First-principles data

Calculations on Fe4NbZr (space group F-43m, #216) with r2SCAN meta-GGA yield a C11 of 254 GPa, a C12 of 99.0 GPa and a C44 of 95.0 GPa. Calculations on Cu2O4SiZn (space group C2/m, #12) with DFT (PBEsol) yield a formation energy of -1.50 eV atom⁻¹. With r2SCAN+rVV10, we obtain for a SrF2(110) [Fm-3m]/BaTiO3(110) [P4mm] stack a work of separation (WoS) of 0.907 J/m^2, a shortest nearest-neighbor distance across the interface of 2.40 Å and an interface dipole Δ of -1.43 eV. Calculations on Ta2Te3(20-1) [C2/m]/YN(100) [Fm-3m] with r2SCAN+rVV10 with HSE06 band edges (remark: this method failed a lab check: a barrier's change between two metals on one substrate) yield an n-type Schottky barrier height of 0.67 eV and a p-type Schottky barrier height of 0.39 eV. With r2SCAN meta-GGA, we obtain for L12 triiron aluminide a plasma frequency ω_p of 3.86 eV, an rms Fermi velocity ⟨v_F²⟩^(1/2) of 4.24 ×10⁵ m/s, a figure of merit ρ_0λ of 15.8 ×10⁻¹⁶ Ω m² and a spin polarization of the current of 28 %. With r2SCAN with HSE06 band edges, we obtain for N_Se in Cu2HfSeTe2 (space group C2/m, #12) (in the growth that favours it most) a formation energy for E_F in the middle of the band gap of 1.38 eV. Calculations on GePdTi (space group Pnma, #62) with optB88-vdW (remark: doubtful: the average over energy may be far from the value at the Fermi level itself, and can even change the other way) yield a D(E) averaged from about 0.4 eV below to about 0.4 eV above E_F of 0.489 states/eV per atom. Calculations on Ag2CuGeS4 (space group I-4) with r2SCAN meta-GGA yield a plasma frequency ω_p of 2.26 eV, an rms Fermi velocity ⟨v_F²⟩^(1/2) of 2.12 ×10⁵ m/s, a figure of merit ρ_0λ of 23.5 ×10⁻¹⁶ Ω m², an ω_p,min of 2.11 eV, a ħω_p (max) of 2.33 eV and a resistivity scaling figure of merit ρλ for the best axis of 21.2 ×10⁻¹⁶ Ω m².